Calculated properties

r²SCAN+U+rVV10 predicts that CdVI4 (space group C2/m, #12) has a sizes of spin moments (with spin-orbit coupling, V) of 2.70 μB.